Calculated properties

formula, space group, case, theory, remark, result
tetragonal TiLi, P4/nmm, -, HSE06, -, lowest optical phonon at the zone centre (negative if imaginary) 121.4 cm⁻¹
orthorhombic Zr₂BC, Amm2, -, PET-MAD-S 1.6 (machine-learned potential), -, lowest optical phonon at the zone centre (negative if imaginary) 206.6 cm⁻¹
tetragonal LaPtZnAl₂, I4mm, -, PBEsol, -, lowest optical phonon at the zone centre (negative if imaginary) 78.16 cm⁻¹; resistivity from phonons at 300 K (in the basal plane) 19.71 μΩ cm; resistivity from phonons at 300 K (along c) 36.49 μΩ cm; electron-phonon coupling constant λ 0.437; electrons' mean free path at 300 K 6.159 nm
tetragonal KMnSe₂, I4̄m2, -, PET-OMat-S (machine-learned potential), -, lowest optical phonon at the zone centre (negative if imaginary) 58.47 cm⁻¹
orthorhombic Cu₂CdPbS₂Te₂, Fmm2, under 2 GPa pressure, PBEsol, -, lowest optical phonon at the zone centre (negative if imaginary) 42.08 cm⁻¹
orthorhombic Rh₂CuNi₃, Cmmm, -, PET-OMat-S (machine-learned potential), -, lowest optical phonon at the zone centre (negative if imaginary) -75.70 cm⁻¹
trigonal Pt₃Au₂, P3̄m1, -, PBEsol, -, lowest optical phonon at the zone centre (negative if imaginary) 27.60 cm⁻¹; resistivity from phonons at 300 K (in the basal plane) 8.969 μΩ cm; resistivity from phonons at 300 K (along c) 11.66 μΩ cm; electron-phonon coupling constant λ 0.368; electrons' mean free path at 300 K 7.836 nm
orthorhombic HgZnS₂, Pmn2₁, -, HSE06, -, lowest optical phonon at the zone centre (negative if imaginary) 28.84 cm⁻¹
triclinic CsRbHOCl, P1, +1.5% equibiaxial strain in (001), GAM, -, lowest optical phonon at the zone centre (negative if imaginary) 36.98 cm⁻¹
monoclinic InGa₃AsSb₃, Cm, -, PET-MAD-S 1.6 (machine-learned potential), -, lowest optical phonon at the zone centre (negative if imaginary) 28.60 cm⁻¹
tetragonal AgCd₂InO₄, I4̄2m, -, r2SCAN, -, lowest optical phonon at the zone centre (negative if imaginary) 42.02 cm⁻¹
tetragonal LaYSbN₂, I4mm, -, PBEsol, -, lowest optical phonon at the zone centre (negative if imaginary) 54.18 cm⁻¹
tetragonal Ti₂WRh, P4/mmm, -, vdW-DF-cx, -, lowest optical phonon at the zone centre (negative if imaginary) 132.2 cm⁻¹
hcp Cd, -, under 6 GPa pressure, SOGGA, "doubtful: the k-mesh, or the interpolation on it, may be too coarse", lowest optical phonon at the zone centre (negative if imaginary) 65.14 cm⁻¹
orthorhombic Rb₄AuBr₃, Cmmm, constrained to the Cs₄AuBr₃ lattice, HSE06, -, lowest optical phonon at the zone centre (negative if imaginary) 27.50 cm⁻¹
tetragonal MgYZn₂Pb, I4̄m2, -, PET-OMat-S (machine-learned potential), -, lowest optical phonon at the zone centre (negative if imaginary) 51.55 cm⁻¹